SrZnOTe [P6$_{3}$mc], carriers: holes by PBEsol, with HSE06's band energies -> ρ$_{acoustic}$/ρ$_{total}$ for holes, to the nearest 5% 5 %, valence-band DOS mass m*$_{DOS}$ based on HSE06 band energies 0.47 m₀